Computed values

compound & symmetry & case & functional & remark & result & measured \\
\hline
SrLa$_{2}$S$_{2}$F$_{4}$ & I4/mmm, No. 139 & sulfur-on-fluorine antisite (SF) & DD-RSH-CAM & - & (1+/1−) defect level above the top of the valence band 1.72 eV; (1+/1−) defect level below the bottom of the conduction band 1.82 eV & - \\
amorphous Al$_{2}$O$_{3}$-Y$_{2}$O$_{3}$-Sc$_{2}$O$_{3}$-La$_{2}$O$_{3}$ (molar ratio 50:28:13:9) & - & - & r²SCAN+rVV10 & a learned potential made the glass & Cahill-Pohl minimum thermal conductivity at 300 K 1.1 W m-1 K-1; Cahill-Pohl lower limit to the thermal conductivity at high T 1.3 W m-1 K-1; longitudinal acoustic (LA) sound velocity v$_{LA}$ 6.22 km s⁻¹; transverse speed of sound 3.30 km s⁻¹ & - \\
YVO$_{4}$ & I4$_{1}$/amd, No. 141 & - & DFT (r2SCAN) & - & wavenumber shift per unit pressure of the highest-lying mode 5.9 cm-1/GPa; Gruneisen parameter of the highest phonon mode 0.88; minimum mode Grüneisen parameter γ$_{min}$ (ω ≥ 50 cm-1) -9.3; bulk modulus B 137 GPa & bulk modulus 138 GPa \\
KTP-type KSnO(PO$_{4}$) & - & - & r²SCAN + SOC & - & SOC-induced valence-band spin splitting 0.00 meV; spin splitting of the conduction band 0.00 meV & - \\
BaCdAsH & P4/nmm, No. 129 & - & DFT (PBEsol) & - & lowest zone-center optical phonon frequency (negative if imaginary) 65.02 1/cm & - \\
Rb$_{2}$FeIF$_{6}$ & I4/mmm, No. 139 & - & r²SCAN+U & - & principal EFG component V$_{zz}$ at the Rb site 0.61 ×10²¹ V/m²; Rb quadrupolar asymmetry parameter η$_{Q}$ 0.00; modulus of the rubidium nuclear quadrupole coupling e²Qq/h 1.98 MHz; highest-frequency Rb NQR line 0.990 MHz; principal EFG component V$_{zz}$ at the Fe site 11.6 ×10²¹ V/m²; Fe quadrupolar asymmetry parameter η$_{Q}$ 0.00 & - \\
Rb$_{3}$Na$_{3}$CrBr$_{8}$ & C2/m, No. 12 & - & r²SCAN+U+rVV10 & - & saturation magnetic polarisation J$_{s}$ 0.095 T & - \\
SrV$_{2}$O$_{5}$ & Pmmn, No. 59 & 300 K & r²SCAN+U & - & median phonon group velocity (heat-carrying modes, κ$_{max}$ direction) 2.5 km s⁻¹; median lifetime of heat-carrying phonons along the direction of highest thermal conductivity 9.1 ps & - \\
FeCoGaAl & Pmmm, No. 47 & - & r²SCAN + SOC & - & Fe orbital moment for magnetization along the a axis 0.067 μB; Al orbital moment for magnetization along the a axis 0.002 μB; orbital moment of Co for c-axis magnetisation 0.041 μB; orbital moment of Al for c-axis magnetisation 0.002 μB & - \\
Ru$_{3}$PtAl$_{4}$ & R$\bar{3}$m, No. 166 & - & DFT (r2SCAN) & - & first-neighbor distance r(Ru–Al) 2.53 angstrom; first-neighbor distance r(Pt–Al) 2.61 angstrom & - \\
K$_{2}$Na$_{2}$HgSb$_{2}$ & R$\bar{3}$m, No. 166 & - & r²SCAN+rVV10 & - & Sb 5p PDOS per atom integrated over occupied states 4.6; normalized first moment of the occupied Sb 5p projected density of states about the VBM -0.97 eV & - \\
Hf$_{2}$Si & I4/mcm, No. 140 & +1% axial strain in the [110] direction & DFT (PBEsol) & - & lowest zone-center optical phonon frequency (negative if imaginary) 106.4 1/cm & - \\
C4H4Li2O6 & C2221 & - & r²SCAN+rVV10 shifted to the HSE06 gap & - & n$_{a}$(589 nm) 1.60; refractive index along the b axis at 589 nm 1.61; n$_{c}$(589 nm) 1.52 & - \\
AlTiMo$_{3}$N$_{6}$(11$\bar{2}$0) & P6$_{3}$22, No. 182 & - & DFT (PBEsol) & - & surface energy γ 2.30 J m-2 & - \\
TmAu4 & I4/m & - & DFT (r2SCAN) & - & elastic tensor component C$_{16}$ -5.9 GPa & - \\
FrBaNbS4 & P21/m & - & r²SCAN+rVV10 & - & electron effective mass m$_{n}$* (density of states) 4.2 m₀; 300 K effective density of conduction-band states N$_{C}$ 2.1e+20 cm⁻³; energy separation between the two lowest conduction bands 0.00 eV; effective mass of a hole (m*$_{h}$) 1.6 m₀; DOS effective mass m*$_{DOS}$ (holes) 2.8 m₀; hole effective density of states (Nv) at 300 K 1.2e+20 cm⁻³ & - \\
TeSe2 & C2/m & -1.5% biaxial strain in the (100) plane & PBE0 & - & computed lowest direct band-gap energy E$_{dir}$ 2.093 eV & - \\
3C-SiC & - & boron dopant on a silicon site complexed with a vacant silicon site (BSi–VSi) & DFT (r2SCAN) & B_Si–v_Si can rearrange into a lower defect & (1−/2−) defect level above the top of the valence band 1.46 eV & - \\
CuAuGa & Ama2 & - & DFT (r2SCAN) & - & unscreened intraband plasma energy 7.33 eV; minimum unscreened ħω_p over polarizations 7.04 eV; energy of the lowest plasmon mode 12.69 eV; plasmonic FOM (−Re ε/Im ε) at 633 nm 0.83; solar-weighted absorptance of an optically thick sample 28 %; luminous transmittance of a 10 nm thick film 25 % & - \\
BiNiTeO$_{6}$ & P$\bar{3}$1c, No. 163 & - & DFT (r2SCAN) & - & T$_{C}$ 205 K; T$_{ord}$ (mean field) 241 K; Curie-Weiss temperature θ$_{CW}$ 241 K; energy span of the magnon dispersion 185 meV & - \\
CaGeN & P4/nmm, No. 129 & temperature: 300 & Boltzmann equation in PET-MAD, on a structure that the potential relaxed and DFT didn't & without scattering by electrons; metallic, and in good metals electrons carry most of the heat; the lattice part leaves out scattering by electrons, so may be too high & direction-averaged lattice thermal conductivity at 300 K from the phonon BTE with a machine-learning interatomic potential 6.39 W m-1 K-1; highest principal lattice thermal conductivity at 300 K from the Peierls–Boltzmann equation with a machine-learned force field 6.43 W m-1 K-1; κ$_{L}$ along the lowest-κ direction at 300 K (MLIP, BTE) 6.31 W m-1 K-1; anisotropy factor κ$_{lat}$(max)/κ$_{lat}$(min) at T = 300 K from the BTE with MLIP force constants 1.02; average lattice thermal conductivity without isotope scattering at 300 K from the Boltzmann transport equation with a machine-learned interatomic potential 6.67 W m-1 K-1; lattice thermal conductivity along the a axis at 300 K from the Boltzmann transport equation with a machine learning interatomic potential 6.43 W m-1 K-1 & - \\
La$_{2}$RhIr$_{4}$B$_{4}$ & Fmmm, No. 69 & - & DFT (r2SCAN) & - & principal EFG component V$_{zz}$ at the La site -20.8 ×10²¹ V/m²; La quadrupolar asymmetry parameter η$_{Q}$ 0.93; modulus of the lanthanum nuclear quadrupole coupling e²Qq/h 104 MHz; highest-frequency La NQR line 20.2 MHz; principal EFG component V$_{zz}$ at the Rh site -7.23 ×10²¹ V/m² & - \\
La3HfSb5 & P63/mcm & - & r²SCAN+rVV10 & without LO-TO splitting & top zone-centre optical mode 172 1/cm & - \\
cubic Sc$_{2}$O$_{3}$ & - & lithium interstitial (Li$_{i}$), defect formation energy minimized over growth conditions & r²SCAN with HSE06 band edges & further charges may be stable & E$_{f}$(q = +1, E$_{F}$ = E$_{VBM}$) -3.40 eV & - \\
cubic diamond (C) & - & interstitial carbon complexed with interstitial carbon (C$_{i}$–C$_{i}$) & DFT (r2SCAN) & - & (1+/0) defect level above the top of the valence band -0.07 eV; (0/1−) defect level above the top of the valence band 4.08 eV & - \\
Sr2TaMoO6 & Fm-3m & - & r²SCAN+U & - & highest spin moment in any atom-centred sphere 1.61 μB & - \\
Mg$_{3}$ZnO$_{4}$ & P4/mmm, No. 123 & gadolinium dopant on a zinc site (GdZn) & hybrid DFT (HSE06) & 4f levels left out & (1+/0) defect level above the top of the valence band 4.49 eV; (1+/0) defect level below the bottom of the conduction band 0.03 eV & - \\
Cs$_{3}$La$_{3}$TeS$_{5}$ & Cm, No. 8 & - & vdW-DF & doubtful: it includes the strain energy of another functional's geometry & mixing energy relative to CsLaTe$_{2}$ and CsLaS$_{2}$ in the R3m structure 19.11 meV atom⁻¹ & - \\
NbMo$_{3}$ & Immm, No. 71 & external pressure of 8 GPa & MS-B86bl & - & average volume per atom 15.6 Å^3/atom & - \\
MnAl$_{3}$ & I4/mmm, No. 139 & - & r²SCAN+DMFT at 600 K with a fixed double counting, paramagnetic & - & charge gap of the paramagnetic DMFT solution 0.0 eV; largest equal-time local moment along one axis in DMFT 2.32 μB; largest screened local moment along one axis from paramagnetic DMFT 1.60 μB & MnAl3 (phase not stated): band gap 0 eV (metallic, no gap) \\
CdPdF$_{6}$ & R$\bar{3}$, No. 148 & interstitial fluorine (F$_{i}$) & r²SCAN with HSE06 band edges & - & zero-phonon line (ZPL) for hole capture at q = -1 2.44 eV; reorganisation energy λ for hole capture by a centre of charge -1 1.06 eV; emission peak energy for radiative hole capture in charge state -1 1.38 eV; free-to-bound emission linewidth at 300 K (hole capture in charge state -1) 0.55 eV & - \\
MoNiP(21$\bar{3}$1) & P$\bar{6}$2m, No. 189 & spin-restricted & DFT (r2SCAN) & - & surface energy γ 2.05 J m-2 & - \\